{"compound": "TiCrP", "space_group": "P-62m", "method": "DFT (r2SCAN)", "unit cell volume [Å³]": 113.8, "number of atoms in the cell": 9}
{"compound": "orthorhombic ordered Hg0.25Zn0.75Se", "space_group": "Pmn21, #31", "method": "r2SCAN+rVV10", "unit cell volume [Å³]": 382.2, "number of atoms in the cell": 16}
{"compound": "tetragonal SnBa3S5", "space_group": "I4/mcm, #140", "method": "DFT (PBEsol)", "unit cell volume (Z = 4) [Å³]": 1004}
{"compound": "Pt5Cu3", "space_group": "P4/mmm", "method": "DFT (PBEsol)", "unit cell volume [Å³]": 109.6, "number of formula units Z": 1}
{"compound": "hexagonal BiSnCu2", "space_group": "P-6m2, #187", "method": "PET-OMat-S (machine-learned potential)", "unit cell volume [Å³]": 82.25, "number of formula units Z": 1}
{"compound": "tetragonal TaAsO4", "space_group": "I-4, #82", "method": "DFT (r2SCAN)", "unit cell volume [Å³]": 709.9, "number of atoms in the cell": 48}
{"compound": "Zn2HfTiN4", "space_group": "Pm", "method": "hybrid DFT (HSE06)", "unit cell volume [Å³]": 91.04, "number of atoms in the cell": 8}
{"compound": "cubic NpB12", "space_group": "Fm-3m, #225", "method": "CHGNet 0.3.0 (machine-learned potential)", "unit cell volume (Z = 4) [Å³]": 407.0}
{"compound": "triclinic ordered CoIrSb2Te0.5Se1.5", "space_group": "P1, #1", "method": "DFT (PBEsol)", "unit cell volume [Å³]": 229.5, "number of atoms in the cell": 12}
{"compound": "NiCuAl2", "space_group": "P4/mmm", "method": "EAM (force field)", "unit cell volume [Å³]": 54.64, "number of atoms in the cell": 4, "volume per atom [Å³]": 13.66}
{"compound": "trigonal Ni2PtCo3", "space_group": "P3m1, #156", "method": "DFT (PBEsol)", "unit cell volume [Å³]": 68.73, "number of formula units Z": 1, "volume per atom [Å³]": 11.45}
{"compound": "Ga3AlN2As2", "space_group": "P3m1", "method": "hybrid DFT (HSE06)", "unit cell volume [Å³]": 131.2, "number of formula units Z": 1, "volume per atom [Å³]": 16.41}
{"compound": "Sr2HfTiO6", "space_group": "P4/mmm", "method": "RPBE", "unit cell volume [Å³]": 135.7, "number of formula units Z": 1}
{"compound": "SnGeO4", "space_group": "R-3m", "method": "DFT (PBEsol)", "unit cell volume (hexagonal axes) [Å³]": 886.0, "number of formula units Z": 6}
{"compound": "Sn2CdZnO4", "space_group": "P4/mmm", "method": "DFT (r2SCAN)", "unit cell volume [Å³]": 111.9, "number of formula units Z": 1}
{"compound": "SrCaMg4BiSb3", "space_group": "P3m1", "method": "DFT (r2SCAN)", "unit cell volume [Å³]": 298.2, "number of atoms in the cell": 10}